| formula | space group | theory | result |
|---|---|---|---|
| BaAg2SnS4 | I222 | r2SCAN | volume of the unit cell (Z = 2) 406.4 Å³ |
| monoclinic VWGe$_{4}$ | C2/m | PET-MAD-S 1.6 (machine-learned potential) | volume of the unit cell (12 atoms) 176.4 Å³ |
| tetragonal KSrCu$_{2}$Te$_{4}$ | I4mm | r²SCAN+rVV10 | volume of the unit cell 440.3 Å³; number of formula units Z 2; volume per atom 27.52 Å³ |
| Ga2SiO5 | Pnma | r2SCAN | volume of the unit cell (32 atoms) 359.0 Å³; volume per atom 11.22 Å³ |
| tetragonal ordered CdSe$_{0.5}$S$_{0.5}$ | P$\bar{4}$m2 | PBEsol | volume of the unit cell (4 atoms) 105.9 Å³ |
| GeSiO4 | C2/m | rigid-ion Morse (force field) | volume of the unit cell (48 atoms) 426.2 Å³ |
| rhombohedral ordered Mg$_{0.8}$Cd$_{0.2}$Se | R3m | r2SCAN | volume of the unit cell (hexagonal axes) 804.0 Å³; number of atoms in the cell 30 |
| monoclinic Ge$_{2}$TeS | Pm | SCAN | volume of the unit cell 97.89 Å³; number of formula units Z 1 |
| orthorhombic CdHg$_{3}$S$_{3}$Te | Pmn2$_{1}$ | LDA | volume of the unit cell 427.4 Å³; number of atoms in the cell 16 |
| Mg2AuSn | P4/mmm | r2SCAN | volume of the unit cell (4 atoms) 82.48 Å³ |
| rhombohedral ordered Sn$_{0.75}$Si$_{0.25}$S$_{2}$ | R$\bar{3}$m | LDA | volume of the unit cell (hexagonal axes) 765.1 Å³; number of atoms in the cell 36; volume per atom 21.25 Å³ |
| rhombohedral Al$_{2}$GaP$_{3}$ | R3 | PET-OMat-S (machine-learned potential) | volume of the unit cell (hexagonal axes, 36 atoms) 752.2 Å³ |
| triclinic Cs$_{2}$Li$_{2}$GeO$_{4}$ | P$\bar{1}$ | r2SCAN | volume of the unit cell (Z = 2) 301.3 Å³; volume per atom 16.74 Å³ |
| orthorhombic Cs$_{3}$ClBr$_{2}$ | Immm | PBEsol | volume of the unit cell (Z = 2) 536.2 Å³ |
| InCuO | P4222 | r2SCAN | volume of the unit cell (Z = 4) 212.8 Å³; volume per atom 17.73 Å³ |
| HgZn2Sn | F-43m | PBE | volume of the unit cell 348.7 Å³; number of formula units Z 4 |
| Sc6Co7Tl16 | I4/mmm | PBE | volume of the unit cell (58 atoms) 1215 Å³ |
| CuAuInAlTe4 | I-4 | HSE06 | volume of the unit cell 483.9 Å³; number of atoms in the cell 16; volume per atom 30.24 Å³ |
| tetragonal Y$_{2}$CoZn | P4/mmm | MACE-MPA-0 (machine-learned potential) | volume of the unit cell (Z = 1) 83.72 Å³ |
| tetragonal RbSn$_{2}$Cl$_{5}$ | I4/mcm | r²SCAN+rVV10 | volume of the unit cell 897.3 Å³; number of formula units Z 4 |
| tetragonal W$_{2}$SO$_{5}$ | P4mm | r2SCAN | volume of the unit cell (Z = 1) 144.2 Å³ |
| orthorhombic La$_{4}$AlSnO | Cmcm | r2SCAN | volume of the unit cell 826.0 Å³; number of formula units Z 4 |
| SrCa12Mg6 | R-3 | r2SCAN | volume of the unit cell (hexagonal axes, Z = 3) 2087 Å³ |
| Li5NbO5 | C2/m | r2SCAN | volume of the unit cell (22 atoms) 213.0 Å³ |